First-principles data

r²SCAN shifted to the HSE06 gap run on ScIn(PO4)2 [I-4m2, no. 119] finished: onset of direct absorption at 1 per μm = 6.56 eV, calculated onset above band gap = 0.61 eV, onset of direct absorption at 10 per μm = 6.73 eV, direct absorption at 589 nm = 0.00 per μm, efficiency of an ideal solar cell 0.5 μm thick by direct absorption = 0.0 %
DFT-r2SCAN run on YAu4ZnAl2 [R-3m, no. 166] finished: absorption of a small sphere in water (400 to 700 nm) = 20 μm²/μm³, absorption of a small sphere in water (700 to 1350 nm) = 2.9 μm²/μm³
DFT-PBEsol run on CaInAsS [R3m, no. 160] finished: volume = 30 Å³ per atom
r²SCAN+rVV10 run on BaPdBiSb [Cmcm] finished: unscreened plasma energy of free electrons = 3.61 eV, least unscreened plasma energy over polarisations = 2.19 eV, lowest plasmon = 10.87 eV, plasmonic quality −ε1/ε2 at 633 nm = 0.11, sunlight absorbed by an opaque piece = 45 %, daylight through a 10 nm film = 41 %
r²SCAN+rVV10 with HSE06 band edges run on In2Te2Se [Cc, no. 9], In vacancy, Wyckoff position 4a at (0, 0.09, 0), chemical potentials most favourable to the defect finished: formation energy with Fermi level in mid gap = 1.45 eV
DFT-r2SCAN run on cubic Laves phase NpOs2 finished: sizes of spin moments (with spin-orbit coupling, Np) = 3.16 μB, sizes of spin moments (with spin-orbit coupling, Os) = 0.27 μB, net spin moment (with spin-orbit coupling) = 2.96 μB per formula unit
r²SCAN+rVV10 run on film of CuPd(110) on C(0001) (graphite type) (remark: this method failed its lab check) finished: work of separation = 0.57 J/m², work of adhesion (at most twice the metal's surface energy) = 0.57 J/m², contact angle = 135 degrees
DFT-r2SCAN run on ZrRu4Si2 [Pnma, no. 62], 99Ru Mössbauer spectrum finished: mean isomer shift against Ru metal = -0.28 mm/s
r²SCAN+rVV10 run on Fm-3m Ag(111) on P-31m CdAs2O6(10-11), fit 3 finished: shortest distance across = 2.23 Å, interface dipole = -1.07 eV
DFT-r2SCAN run on Sc5GeS5 [C2/m, no. 12] finished: plasma energy = 3.0 eV, root mean square Fermi speed = 0.56 ×10⁶ m/s, states of both spins at Fermi level = 0.21 per eV per atom, electron phonon coupling lambda = 0.18, transport electron phonon coupling = 0.21, phonon energy below which half of the transport coupling lies = 30 meV
DFT-r2SCAN run on ZrMn2CP [Cmcm, no. 63] finished: log moment slope with log volume = 4.07
r²SCAN+U run on MnSi(BO3)2 [R-3, no. 148] finished: energy above hull = 59 meV/atom, density = 3.84 g/cm³